Calculated properties

crystal; space group; theory; remark; result
MgSc2N; P63/mmc, No. 194; HSE06; -; theoretical band gap 0.0 eV
CaIrCuGe2; I-4m2, No. 119; r2SCAN; -; "wavelength (dip in reflectance) 530 nm; reflectance (dip in reflectance) 30 %"
ZnSc2VO6; P1, No. 1; r2SCAN+U and HSE06; signs depend on the cell's orientation; "piezoelectric stress coefficient (e21) -0.24 C/m²; piezoelectric stress coefficient (e22) 0.71 C/m²; piezoelectric stress coefficient (e23) 0.26 C/m²; piezoelectric stress coefficient (e24) -0.54 C/m²; piezoelectric stress coefficient (e25) -0.01 C/m²; piezoelectric stress coefficient (e26) -0.15 C/m²"
K2MnHf3S8; R3m, No. 160; r2SCAN+rVV10; -; sizes of spin moments (with spin-orbit coupling, Mn) 4.32 μB